DFT results

At the vdW-DF2 level, TlGeTe3 (space group P-31m, No. 162) shows a density of states within about 0.2 eV of the Fermi level of 0.464 states/eV per atom.

At the HSE06 hybrid DFT level, SrLa3MgGaO8 (space group Amm2, No. 38) shows a theoretical least direct gap of 4.51 eV, a theoretical band gap with spin-orbit coupling of 4.28 eV, a density of 6.44 g/cm³ and an energy above competing phases of 37 meV/atom.

At the rMGGAC level, ordered Ga0.25Al0.75As0.75Sb0.25 (space group P3m1, No. 156) (remark: doubtful: the run may have ended in a false, metastable or unconverged electronic or spin state) shows a mean electron effective mass of 0.21 m_e.

According to Stillinger-Weber (force field), Cd2HgSeTe2 (space group Cm) has a lowest optical phonon at the zone centre (negative if imaginary) of 55.98 cm⁻¹.

According to r2SCAN meta-GGA, Ba2SrO3 (space group P-3m1) has an energy above hull of 21 meV/atom, a cohesive energy of 5.21 eV/atom and a density of 5.72 g/cm³.

At the r2SCAN+rVV10 level, GaAs(111)B [F-43m] deposited on AlP(111)A [F-43m], lattice match 3 shows a work of separation of 2.53 J/m² and a shortest distance across of 2.36 Å.

At the HSE06 hybrid DFT level, Be3Mn4Si3O12Se (space group P-43n, No. 218) (remark: not the ground state) shows a formation energy of -2.6 eV/atom.

According to r2SCAN+rVV10 with HSE06 band edges, GeS(100) [Pnma] on DyNiSb(110) [F-43m] (remark: 4f levels left out) has a valence offset (film less substrate) of -1.27 eV and a conduction offset (film less substrate) of -0.02 eV.

According to HSE06 hybrid DFT, MgAl2B6 (space group P6/mmm, No. 191) (remark: without LO-TO splitting) has a highest zone-center phonon frequency of 1006 cm-1.

According to r2SCAN+rVV10, Ti2V3P5 (space group R-3m, No. 166) has a volume of 15 Å³/atom.

According to DFT (PBEsol), H replacing O (site 2 of 4) in YTiSi2O7 (space group C2, No. 5) (14.3% H-doped) has a net spin moment of the cell of 2 μB and a largest spin moment on one atom of 1.170 μB.

At the HISS level, PdPtSb2 (space group P-3m1, No. 164) shows a volume of 20 Å³/atom.

At the HSE06 hybrid DFT level, a neutral As vacancy (site 3 of 7) in In4GaAl2As7 (space group P1) (28-atom cell, from the pure elements) (remark: doubtful: it includes the strain energy of another functional's geometry) shows a formation energy of 3.9 eV.

According to r2SCAN meta-GGA, MgSnF6 (magnesium hexafluorostannate) (space group R-3, No. 148) has a bulk over shear modulus of 0.71, a longitudinal sound speed of 3.98 km/s, a transverse sound speed of 2.78 km/s, a mean sound speed of 3.02 km/s, a Debye temperature of 379 K and a minimum lattice thermal conductivity of 0.94 W/(m K).

At the r2SCAN meta-GGA level, TiMnFeGe (space group F-43m, No. 216) shows a mean Bader charge (Ti) of 1.08 e, a mean Bader charge (Mn) of 0.09 e, a mean Bader charge (Fe) of -0.27 e and a mean Bader charge (Ge) of -0.90 e.

According to r2SCAN+rVV10, SrF2(110) [Fm-3m] deposited on Mo2N(001) [I4_1/amd] (remark: this method missed its lab check) has an electronic permittivity of the film along the normal of 2.18.